DFT results

## CrV4O6 (C2/m)
r2SCAN+U results
remark: the magnetic order is undecided
net moment: 0.0 μB per atom

## Na2AgI4 (Cm)
r2SCAN+rVV10 results
net moment: 0.0 μB per atom

## orthorhombic CeZr$_{2}$O$_{6}$ (Pca2$_{1}$)
r2SCAN meta-GGA results
net moment: 0.0 μB per atom

## orthorhombic FrNiO (Cmcm)
r2SCAN meta-GGA results
net moment: 0.0 μB per atom